DFT results

Ca solute in Ru at 600 K was studied in DFT-r2SCAN, where its grain-boundary segregation free energy ΔG_seg equals -0.829 eV, its GB segregation energy at the energetically preferred site equals -1.696 eV and its volume change per solute atom equals 8.000 Å^3.